1. monoclinic NiMoB2 (P2_1/m): r2SCAN volume 9.2 Å³ per atom
2. Sr3BiP (P21/c): r2SCAN+rVV10 shifted to the HSE06 gap calculated onset above band gap 0.33 eV, onset of direct absorption at 10 per μm 1.79 eV, direct absorption at 589 nm 27 per μm, efficiency of an ideal solar cell 0.5 μm thick by direct absorption 24.3 %
3. ZnTiSb(PO4)3 (R3c): r2SCAN distance to the next valence band 0.22 eV
4. triclinic SrZrP2O8 (P-1), F-on-O substitution (FO), most favourable growth environment for this defect, position 2i, (x, y, z) = (0.31, 0.9, 0.58): r2SCAN with HSE06 band edges formation energy with Fermi level at valence band top (charge +1) -2.21 eV, formation energy with Fermi level at valence band top (charge -1) 6.74 eV
5. orthorhombic IrBiY2O8 (Cmmm), for T = 300 K: r2SCAN median free path (heat carriers) 52 nm, median speed (heat carriers) 3.2 km/s, median lifetime (heat carriers) 15 ps
6. orthorhombic LuYRbF7 (Amm2): r2SCAN+D3(BJ) lowest optical phonon at the zone centre (negative if imaginary) 53.07 cm⁻¹, mean electronic relative permittivity 2.140, long-wavelength refractive index (mean over directions) 1.463
7. monoclinic WYCa2O6 (P2_1/c): r2SCAN+U electron density of states mass 0.99 m_e, effective density of conduction states at 300 K 2.5e+19 per cm³, distance to the next conduction band of its spin 0.00 eV, distance to the conduction bottom of the other spin 0.40 eV, hole mass 2.6 m_e, hole density of states mass 1.7 m_e
8. monoclinic Ga2Ag2GeO6 (C2/m): r2SCAN shifted to the HSE06 gap calculated onset above band gap 1.82 eV, onset of direct absorption at 10 per μm 5.10 eV, direct absorption at 589 nm 0.00 per μm, efficiency of an ideal solar cell 0.5 μm thick by direct absorption 0.1 %
9. rhombohedral Zn3BeS2Se2 (R3m): SG4 hole mass (harmonic mean over directions) 0.362 m_e
10. tetragonal Ag2SrSb2 (P4/nmm), 121Sb Mössbauer spectrum: r2SCAN+rVV10 mean isomer shift against InSb -0.33 mm/s
11. β-Ga2O3 (C2/m), N on O's site next to a vacancy of Ga: PBE0 (remark: N_O–v_Ga can rearrange into a lower defect; v_Ga(+1) can rearrange into a lower defect; the host may rearrange around v_Ga(+1); v_Ga can rearrange into a lower defect) binding energy (positive if they attract) (N_O(+3) + v_Ga(+1) → N_O–v_Ga(+4)) 6.85 eV, binding energy (positive if they attract) (N_O(+2) + v_Ga(+1) → N_O–v_Ga(+3)) 5.99 eV
12. orthorhombic Th3SiC (Cmcm): PBEsol density 10.60 g/cm³, energy above competing phases 46 meV/atom, states at Fermi level 0.77 per eV per atom
13. trigonal GaFeTeO6 (P-31c), for T = 300 K: r2SCAN+U frequency below which heat is carried in 100 nm grains (50%) 102 cm-1, frequency below which heat is carried in 100 nm grains (90%) 282 cm-1
14. tetragonal In2TeS4 (I4/m), (1 1 0) facet: r2SCAN+rVV10 surface energy 0.39 J/m²
15. trigonal SnMgSe2 (P-3m1): LDA formation energy -0.78 eV per atom
16. monoclinic TiInMgCl6 (Cc): r2SCAN+U+rVV10 energy above hull 19 meV/atom, density 2.73 g/cm³
17. amorphous Si59C41 at 2.348 g/cm³: r2SCAN+rVV10 (remark: a learned potential made the glass) Young's modulus 155.978 GPa, mean bond length 2.006 Å, formation energy 0.316 eV/atom, pressure -6.545 GPa
18. monoclinic Sc2ZnSeS3 (Cm): r2SCAN+D3(BJ)-ATM hole mass (harmonic mean over directions) 2.465 m_e
19. L12 Rh3V: r2SCAN bulk modulus 280 GPa
20. bilayer Bi2Te2Se: r2SCAN+rVV10 normal stiffness 34.0 GPa/nm, shear stiffness 15.4 GPa/nm, gap between the layers' outermost nuclei 3.102 Å
21. rhombohedral GaZn3TlO6 (R3m): Boltzmann equation in r2SCAN share of the lattice thermal conductivity that is tunnelling between modes in r2SCAN at 300 K 1.50 %, ratio of the best direction's lattice thermal conductivity to the worst's at 300 K by the Boltzmann equation in r2SCAN 1.97, lattice thermal conductivity in its worst direction at 300 K by the Boltzmann equation in r2SCAN 10.01 W/(m K), mean width of the phonons, as a share of their frequency, in r2SCAN at 300 K 1.6 %, mean lattice thermal conductivity at 300 K by the Boltzmann equation in r2SCAN 16.51 W/(m K)
22. rhombohedral SnPbSe2 (R3m), sheet, 4-layer-thick film: r2SCAN+rVV10 cleavage energy 1.16 J/m²
23. tetragonal Al5Ru4Co (P4/mmm): r2SCAN resistivity times mean free path along worst axis 13.5 ×10⁻¹⁶ Ω m²
24. tetragonal SnCuLaTe (P4/nmm): PBEsol net magnetic moment 0.00 μB per atom
25. zinc-blende magnesium telluride, O-on-Te substitution (OTe): r2SCAN+rVV10 with HSE06 band edges unpaired electrons (charge +1) 1, unpaired electrons (charge 0) 0.00, unpaired electrons (charge -1) 1
26. orthorhombic Ir2FeNb3Ti6 (Cmmm): PBEsol net magnetic moment 0.01 μB per atom
27. monoclinic potassium tetrafluorocobaltate(II) (K2CoF4) (C2/m), for T = 300 K: r2SCAN+U frequency below which heat is carried (50%) 67 cm-1, frequency below which heat is carried (90%) 296 cm-1
28. orthorhombic RhMn2 (Pnma): r2SCAN mean Bader basin volume (Mn) 11.9 Å³, mean Bader basin volume (Rh) 18.2 Å³
29. orthorhombic PbBa3Te4 (Pmmm): HSE06 calculated least direct gap 2.20 eV, calculated band gap with spin-orbit coupling 1.61 eV, calculated least direct gap with spin-orbit coupling 1.81 eV
30. BaRhBi (C2/m): r2SCAN+rVV10 (remark: metallic, and in good metals electrons carry most of the heat) bulk over shear modulus 2.23, longitudinal sound speed 2.85 km/s, transverse sound speed 1.51 km/s, mean sound speed 1.69 km/s, Debye temperature 163 K, minimum lattice thermal conductivity 0.34 W/(m K)
31. orthorhombic ZnIrNi2 (Pmm2): r2SCAN net spin moment (with spin-orbit coupling) 0.00 μB per formula unit
32. BaTaAsO6 (P312): r2SCAN (remark: signs depend on the cell's orientation) piezoelectric strain coefficient (d14) -6.5 pC/N, piezoelectric strain coefficient (d22) 2.5 pC/N